Simulation summary

DFT (PBE) run on NbTaC2 (P4/mmm) finished: cell volume V = 44.58 Å³, number of formula units Z = 1
PET-OMAD-S (machine-learned potential) run on Ba1 O3 Re1 (P6_3mc) finished: volume of the unit cell = 150.8 Å³, number of atoms in the cell = 10
vdW-DF3-opt2 run on Cd1 O3 P1 (P-31m) finished: volume of the conventional unit cell (Z = 2) = 140.6 Å³, volume per atom = 14.06 Å³
EAM (force field) run on Mo6 Ta2 W1 (C2/m) finished: unit-cell volume = 289.9 Å³, number of formula units Z = 2
DFT (r2SCAN) run on Ni2 P1 Si1 (Pnma) finished: cell volume V (16 atoms) = 197.3 Å³
PBE+D3(BJ) run on Mo1 Re1 S2 Se2 (Pm) finished: unit-cell volume = 221.8 Å³, number of atoms in the cell = 12
r2SCAN+U run on K1 Np4 O12 (C2/m) finished: cell volume (34 atoms) = 593.3 Å³
DFT (PBEsol) run on Zr6RuIn (R-3) finished: cell volume V (hexagonal axes, 24 atoms) = 497.5 Å³
rMS-RPBEl run on Ag1 H6 Rb1 Si1 (P312) finished: unit-cell volume (9 atoms) = 134.9 Å³, volume per atom = 14.99 Å³
DFT (r2SCAN) run on Ca3LaPt2Si2 (Pm) finished: volume of the unit cell = 198.1 Å³, number of formula units Z = 1
DFT (PBEsol) run on Al1 As1 Ga3 N3 (P3m1) finished: volume of the conventional unit cell = 108.9 Å³, number of formula units Z = 1, volume per atom = 13.62 Å³
DFT (PBEsol) run on Nb1 Ni1 (P4/mmm) finished: volume of the unit cell = 27.55 Å³, number of atoms in the cell = 2, volume per atom = 13.78 Å³
DFT (r2SCAN) run on ordered Rb0.5Li0.5O (C2/m) finished: volume of the unit cell (16 atoms) = 226.4 Å³
hybrid DFT (HSE06) run on CoGe (Pnma) finished: cell volume (Z = 4) = 100.4 Å³, volume per atom = 12.56 Å³
r2SCAN+D3 run on Ba3 S7 Zr2 (P4_2/mnm) finished: volume of the unit cell = 1274 Å³, number of atoms in the cell = 48
DFT (r2SCAN) run on Al1 V1 W1 (Cmcm) finished: cell volume V (Z = 4) = 174.0 Å³